crystal & symmetry & functional & unit-cell volume [Å³] & number of atoms in the cell \\
\hline
hexagonal GaO & P6_3mc & GFN1-xTB (tight binding) & 60.43 & 4 \\